Formula  Symmetry  Case  Theory  Remark  Result
Rb3Ge2Cl7  I4/mmm  -  r2SCAN+rVV10 shifted to the HSE06 gap  -  long-wavelength refractive index 2.13; ion-clamped dielectric constant 4.52; index of refraction at 589 nm 2.27; long-wavelength birefringence 0.236; birefringence (λ = 589 nm) 0.283; absorption threshold for vertical transitions at α = 1 μm⁻¹ 1.72 eV
Y2VRu5Si2  P4/mbm  -  DFT (r2SCAN)  -  unscreened plasma frequency 2.46 eV; root-mean-square Fermi velocity 3.48 ×10⁵ m/s; product of electrical resistivity ρ and carrier mean free path λ 30.9 ×10⁻¹⁶ Ω m²; lowest Drude plasma frequency 2.07 eV; maximum plasma frequency 3.09 eV; ρλ along the most favorable axis 19.0 ×10⁻¹⁶ Ω m²
In4Al3GaS6Se2  -  isolated sheet  DFT (r2SCAN)  doubtful  electron affinity χ 4.05 eV
La6GeSe5  C2/m  -  r2SCAN+rVV10  -  C44 60.3 GPa; C55 60.1 GPa; C66 41.5 GPa; C15 -26.1 GPa; C25 26.1 GPa; C35 0.3 GPa